First-principles data

tetragonal strontium disulfide (001)/cubic sodium bromide (100), lattice match 2
functional: r2SCAN+rVV10
separation work: 0.286 J m-2
minimum distance across the interface d_min: 2.96 Å
interface dipole: 0.00213 eV

tetragonal lanthanum copper oxyselenide (100)/matlockite-type lead fluorobromide (001)
functional: r2SCAN+rVV10
separation work: 0.447 J m-2
minimum distance across the interface d_min: 3.25 Å
interface dipole: -0.721 eV

bcc chromium (111)/trigonal hafnium disulfide (0001)
functional: r2SCAN+rVV10
remark: this method failed a lab check: work of separation
separation work: 1.49 J m-2

tetragonal lead titanate (100)/orthorhombic perovskite barium titanate (100)
functional: r2SCAN+rVV10
separation work: 2.62 J m-2
minimum distance across the interface d_min: 1.99 Å
interface dipole: 3.08 eV

orthorhombic CsCuO (100)/rhombohedral IGZO (11-20)
functional: r2SCAN+rVV10
separation work: 0.991 J m-2
minimum distance across the interface d_min: 1.89 Å
interface dipole: -1.88 eV

hexagonal zinc oxide (10-10)/orthorhombic yttrium chromite (110)
functional: r2SCAN+rVV10
separation work: 1.85 J m-2
minimum distance across the interface d_min: 1.93 Å
interface dipole: 0.353 eV

Co(0001) on LaGaO3(100) (orthorhombic perovskite structure)
functional: r2SCAN+rVV10
remark: this method failed a lab check: a work of adhesion's change between two substrates
ideal work of separation (W_sep): 1.67 J m-2
adhesion energy Wad (capped at twice the metal's surface energy): 1.67 J m-2
wetting angle: 110 degrees

tetragonal CuBSe2 (110)/rhombohedral scandium borate (10-14)
functional: r2SCAN+rVV10
separation work: 0.67 J m-2
minimum distance across the interface d_min: 1.43 Å
interface dipole: 0.66 eV